First-principles data

- orthorhombic cobalt iron oxide (CoFe$_{2}$O$_{4}$) (Imma): HSEsol (remark: in the model cell's axes, which needn't be the real crystal's) single-crystal elastic constant C11 335 GPa, single-crystal elastic constant C12 135 GPa, single-crystal elastic constant C13 164 GPa, single-crystal elastic constant C33 288 GPa, single-crystal elastic constant C44 83.2 GPa, single-crystal elastic constant C66 59.6 GPa
- amorphous Hf63Al23Zr14 oxide: r2SCAN+rVV10 (remark: a learned potential made the glass) mass per unit volume 7.734 g/cm³, elastic modulus 148.798 GPa, mean coordination of the cations 6.000, average bond length 2.056 Å, energy of formation -3.608 eV/atom
- monoclinic TeBr$_{3}$ (Cm), under an applied pressure of 1 GPa: HSE06+D3 lowest zone-centre optic mode frequency (negative when imaginary) 30.79 cm⁻¹
- monoclinic SrGeN$_{2}$ (P2$_{1}$/c): r2SCAN crystal density 5.14 g/cm³, formation energy with respect to competing phases 30 meV/atom, cohesive energy 4.52 eV/atom
- tetragonal yttrium sulfide (Y$_{4}$S$_{5}$) (I4/m): r2SCAN+rVV10, harmonic r2SCAN wavenumber of the lowest Γ-point optical phonon (negative when imaginary) 114 cm⁻¹, highest Γ-point phonon frequency without LO-TO splitting (r2SCAN) 304 cm⁻¹, min. cell-doubling phonon freq. (r2SCAN, imaginary as negative) 63 cm⁻¹, frequency of the leading phonon instability in r²SCAN (negative, 0 if no mode is unstable) 0 cm⁻¹, highest lattice vibrational frequency from the r2SCAN meta-GGA 320 cm⁻¹, r2SCAN phonon frequency averaged over all modes 202 cm⁻¹
- Sn4Ge6S2Te5Se3 (Pm): MACE-MPA-0 (machine-learned potential) formation energy -0.2 eV/atom
- Sr6ScAl(BO3)6 (R-3): r2SCAN shifted to the HSE06 gap static refractive index n(0) 1.71, high-frequency dielectric constant 2.92, index of refraction at 589 nm 1.72, long-wavelength birefringence 0.010, Δn(589 nm) 0.010, Abbe no. 69
- orthorhombic lead lutetium selenide (PbLu$_{2}$Se$_{4}$) (Pnma): HSE06 calculated minimum direct band gap 2.60 eV, calculated band gap in the presence of spin-orbit coupling 2.03 eV, crystal density 7.68 g/cm³, formation energy with respect to competing phases 13 meV/atom [measured: density = 7.8206 g/cm³ (orthorhombic, calculated from X-ray cell)]
- Sr2Rh (Fm-3m): r2SCAN nearest-neighbour bond length d(Sr–Rh) 3.16 Å
- La6RuIrPt2 (R3): r2SCAN interband contribution to ε$_{2}$ at 3 eV 12, interband contribution to ε$_{2}$ at 5 eV 7.7
- orthorhombic Bi$_{3}$AsS$_{6}$ (Cmc2$_{1}$): r2SCAN and r2SCAN+rVV10 static k value 41
- Sc2Mn3Co (Cmcm): r2SCAN calculated energy band gap 0.0 eV
- rhombohedral As$_{2}$SSe$_{2}$ (R$\bar{3}$m), (0001)-plane biaxial strain: +3%, cell clamped out of plane: LDA (remark: without LO-TO splitting) top zone-centre optical mode 248 cm⁻¹
- monoclinic nickel vanadium germanide (Ni$_{2}$VGe) (P2$_{1}$/m): r2SCAN (remark: metallic, and in good metals electrons carry most of the heat) ratio of bulk modulus to shear modulus 2.68, longitudinal elastic wave velocity (v$_{l}$) 5.41 km/s, shear wave velocity 2.70 km/s, average sound velocity 3.03 km/s, characteristic Debye temperature Θ 390 K, minimum lattice contribution to the thermal conductivity 1.1 W/m-K
- ZrFePt2 (I4/mmm): r2SCAN nearest-neighbour bond length d(Fe–Pt) 2.82 Å, nearest-neighbour bond length d(Zr–Pt) 2.82 Å
- C14 Mg$_{2}$Lu (P6$_{3}$/mmc): MS-B86bl calculated energy band gap 0.0 eV
- orthorhombic niobium tungsten carbide (Nb$_{2}$W$_{2}$C$_{3}$) (Imm2): LDA density of states within about 0.2 eV of the Fermi energy 0.447 states/eV per atom
- ScFeP (P-62m): r2SCAN R at λ = 450 nm 46 %, R at λ = 550 nm 46 %, R at λ = 633 nm 48 %, R at λ = 650 nm 48 %
- monoclinic vanadium telluride (V$_{2}$Te$_{9}$) (C2/c): r2SCAN+rVV10 average V vibrational frequency ω$_{av}$ 226 cm⁻¹, average Te vibrational frequency ω$_{av}$ 97 cm⁻¹
- Cu8Ga2Al (C2/m): r2SCAN n(Al 3p) per atom summed over filled states 2.8, occupied Al 3p band center relative to the Fermi level -4.13 eV
- AgMg(110) on N-ended Ta2N(11−21) (ε-Fe2N structure): r2SCAN+rVV10 ideal work of separation (W$_{sep}$) 1.57 J/m2, adhesion work (no more than twice the surface energy of the metal) 1.57 J/m2, equilibrium contact angle 64 degrees, interfacial separation 1.75 Å
- monoclinic magnesium hafnium zirconium nitride (Mg$_{2}$HfZrN$_{4}$) (P2/m): r2SCAN vibrational free energy at 50 K 68 meV/atom, vibrational free energy at 100 K 67 meV/atom, vibrational free energy at 200 K 60 meV/atom, vibrational free energy at 298 K 45 meV/atom, vibrational free energy at 600 K -35 meV/atom, vibrational free energy at 1000 K -197 meV/atom
- tetragonal AgAu$_{15}$In$_{4}$ intermetallic (P4/mmm): r2SCAN unscreened Drude plasma energy 7.55 eV, minimum Drude plasma frequency over polarization directions 7.04 eV, localised surface plasmon Q factor (−ε$_{1}$/ε$_{2}$) for 633 nm light 1.7, percentage of solar radiation absorbed by an opaque slab 21 %, daylight transmission at 10 nm thickness 39 %, spectral width of the hyperbolic regime 0.00 eV
- VO$_{2}$(B) (C2/m): r2SCAN crystal density 4.07 g/cm³, formation energy with respect to competing phases -12 meV/atom, cohesive energy 6.09 eV/atom [measured: density = 4.05 g/cm³ (VO2(B)); VO2 (P21/c): cohesive energy = 5.96 eV per atom (heats of formation)]